We ran r²SCAN with spin–orbit coupling on n-type carriers in SrLaAl$_{3}$O$_{7}$ in #35 and found that its Seebeck coefficient at 900 K (doping 1e+18 per cm³) is -559 μV/K, its Seebeck coefficient at 900 K (doping 1e+19 per cm³) is -362 μV/K, its Seebeck coefficient at 900 K (doping 1e+20 per cm³) is -177 μV/K and its Seebeck coefficient at 900 K (doping 1e+21 per cm³) is -37 μV/K.

We ran DFT-r2SCAN on La4RhIr2 in C2/m and found that its plasma frequency is 3.47 eV, its rms Fermi velocity is 4.75 ×10⁵ m/s, its resistivity times mean free path is 20.2 ×10⁻¹⁶ Ω m², its lowest plasma frequency is 3.30 eV, its highest plasma frequency is 3.59 eV and its resistivity times mean free path along best axis is 18.4 ×10⁻¹⁶ Ω m².

We ran PET-OMat-S (machine-learned potential) on NiPtCu$_{8}$ in #83 and found that its shear modulus (Hill average) is 52.96 GPa, its Young's modulus (Hill average) is 142.9 GPa, its highest zone-centre vibration of the computed cell is 241.7 cm⁻¹, its energy of mixing from PtCu4 and NiCu4 in the I4/m structure is 4.198 meV/atom, its Poisson's ratio (Hill average) is 0.349 and its longitudinal speed of sound in a polycrystal is 4.683 km/s.

We ran r²SCAN+rVV10 on InAl$_{3}$Te$_{4}$ in #186 (at 600 K) and found that its median free path (heat carriers) is 32 nm, its median speed (heat carriers) is 1.6 km/s and its median lifetime (heat carriers) is 15 ps.